Crystal & Space group & System & Functional & Remark & Result \\
\hline
a-HfO$_{2}$ with a MoSi metal gate & - & - & r2SCAN meta-GGA & a learned potential made the glass & vacuum WF of the gate electrode with the dielectric removed 4.42 eV; unrelaxed W$_{ad}$ 1.60 J/m^2 \\
CaIn$_{2}$O$_{4}$ (calcium indate) & Pnma, no. 62 & CB electrons & HSE06+SOC & - & largest ratio of power factor to scattering time at room temperature 2.2 ×10¹⁰ W/(m K² s); largest ratio of power factor to scattering time at 600 K 6.1 ×10¹⁰ W/(m K² s); largest ratio of power factor to scattering time at 900 K 11 ×10¹⁰ W/(m K² s) \\
PdCrF6 & P-1 & - & r²SCAN+U & - & shear modulus of elasticity 33.0 GPa; elastic modulus 81.2 GPa; Poisson's ratio σ 0.23; calculated density 4.72 g cm⁻³; bulk modulus under hydrostatic loading 47.0 GPa; universal anisotropy factor A$_{U}$ 3.0 \\
InSiO & R$\bar{3}$m, no. 166 & - & RPA@r²SCAN & doubtful: it includes the strain energy of another functional's geometry & enthalpy of formation -0.74 eV atom⁻¹ \\
Y4CoSi2 & P-3 & - & r2SCAN meta-GGA & - & average volume per atom 23.2 A^3/atom \\
HfPt6Sn & P4/mmm & - & r2SCAN meta-GGA & - & incompressibility 230 GPa \\
AgAlS$_{2}$ (silver aluminium sulfide) & P3m1, no. 156 & sheared by +1.5% between the [1$\bar{1}$00] and [0001] axes & r2SCAN meta-GGA & - & conduction-band effective mass 0.22 m₀ \\
Fe$_{3}$GaSi$_{2}$ & P6/mmm, no. 191 & - & r2SCAN meta-GGA & - & shear modulus of elasticity 97.6 GPa; elastic modulus 241 GPa; Poisson's ratio σ 0.23; calculated density 6.01 g cm⁻³; bulk modulus under hydrostatic loading 150 GPa; universal anisotropy factor A$_{U}$ 0.22 \\
Ra$_{4}$CaS$_{5}$ & R$\bar{3}$m, no. 166 & - & r²SCAN+rVV10 & - & average volume per atom 32.9 A^3/atom \\
SrMgZn$_{2}$F$_{8}$ & Cmmm, no. 65 & - & r²SCAN+D3(BJ)+SOC & - & average volume per atom 12.9 A^3/atom \\
Cs2V5O13 & I4mm & - & r²SCAN+U & - & net magnetic moment μ 0.00 μB per atom \\
Sc6Au2ON & Fm-3m & 197Au Mössbauer spectrum & r2SCAN meta-GGA & - & nuclear quadrupole splitting of Au 0.00 mm/s \\